Q: What does r2SCAN give for Co2Ni in P-3m1?
A: The unit-cell volume (3 atoms) is 32.70 Å³.

Q: What does PBEsol give for RuCo4Al5 in No. 123?
A: The cell volume (Z = 1) is 116.8 Å³ and the volume per atom is 11.68 Å³.

Task: estimate the LDA result for ordered In0.5Ga0.5Se in No. 160.
Answer: unit-cell volume (hexagonal axes) 304.1 Å³ and number of atoms in the cell 12

Q: What does PET-OMat-S (machine-learned potential) give for TaMoV2GeSi in No. 6?
A: The cell volume V is 176.7 Å³ and the number of atoms in the cell is 12.

Task: estimate the r2SCAN+rVV10 result for Ge2H6Zn in No. 14.
Answer: cell volume 236.9 Å³ and number of formula units Z 2

Task: estimate the PBEsol result for TlInS2-II.
Answer: conventional cell volume (hexagonal axes) 279.6 Å³, number of atoms in the cell 12 and volume per atom 23.30 Å³

Q: What does vdW-DF-C09 give for ordered Hf0.5Ti0.5Ge in No. 65?
A: The cell volume (8 atoms) is 137.6 Å³ and the volume per atom is 17.20 Å³.

Q: What does CHGNet 0.3.0 (machine-learned potential) give for BaSrCuO3 in Imm2?
A: The unit cell volume (12 atoms) is 195.3 Å³.

Q: What does LDA give for TaS in No. 194?
A: The unit-cell volume is 59.19 Å³ and the number of formula units Z is 2.

Task: estimate the MACE-MPA-0 (machine-learned potential) result for CaMgYWO6 in Cm.
Answer: unit cell volume (20 atoms) 260.8 Å³

Task: estimate the SOGGA result for BiGa2Al3As6 in No. 156.
Answer: unit cell volume (12 atoms) 292.5 Å³

Q: What does MACE-MPA-0 (machine-learned potential) give for GaAlP2 in No. 115?
A: The volume of the unit cell is 83.28 Å³ and the number of formula units Z is 1.

Task: estimate the r2SCAN+U result for CuFeSc2O6 in No. 73.
Answer: unit cell volume 885.6 Å³ and number of formula units Z 8

Task: estimate the PBE result for Ta3NbC4 in P4/mmm.
Answer: cell volume 89.75 Å³ and number of formula units Z 1

Task: estimate the r2SCAN+rVV10 result for SeO in No. 4.
Answer: volume of the unit cell (Z = 24) 853.4 Å³ and volume per atom 17.78 Å³

Task: estimate the PBEsol result for Ga4B2N4AsP in No. 8.
Answer: volume of the unit cell 283.5 Å³ and number of formula units Z 2

Q: What does r2SCAN+rVV10 give for NaV3O8 in No. 11?
A: The unit cell volume is 290.6 Å³ and the number of atoms in the cell is 24.

Task: estimate the HSE06 result for Sc2VAsO8 in No. 82.
Answer: cell volume 249.1 Å³ and number of formula units Z 2

Q: What does r2SCAN+rVV10 give for Ca2Mn2SnGe in P4mm?
A: The unit cell volume is 137.6 Å³ and the number of formula units Z is 1.

Q: What does r2SCAN+rVV10 give for RbAgNpTe3 in No. 63?
A: The unit-cell volume is 809.0 Å³ and the number of atoms in the cell is 24.

Q: What does r2SCAN give for Sc2ZnIn3 in Fmmm?
A: The conventional cell volume (48 atoms) is 1020 Å³ and the volume per atom is 21.25 Å³.

Task: estimate the r2SCAN+D3(BJ) result for CdNS3 in No. 148.
Answer: unit-cell volume (hexagonal axes) 546.1 Å³ and number of atoms in the cell 30

Task: estimate the r2SCAN result for Li2HgS2 in No. 139.
Answer: cell volume (10 atoms) 265.4 Å³

Task: estimate the r2SCAN result for hexagonal Na3P.
Answer: conventional cell volume 183.5 Å³ and number of atoms in the cell 8